Computed values

At the r2SCAN+rVV10 level, Fe2ZrBr10 (No. 12) shows a reaction energy for loss of bromine as a solid of 0.52 eV per Br atom and a weight loss as bromine in the first decomposition step of 8.0 %.

According to r2SCAN+rVV10, rubidium tetrabromopalladate (Rb2PdBr4) (No. 64) has a reaction energy for loss of bromine as a solid of 0.69 eV per Br atom and a weight loss as bromine in the first decomposition step of 26.8 %.

At the r2SCAN+rVV10 level, Cs2PdBr4 (I4/mmm) (remark: the crystal is unstable) shows a reaction energy for loss of bromine as a solid of 0.65 eV per Br atom.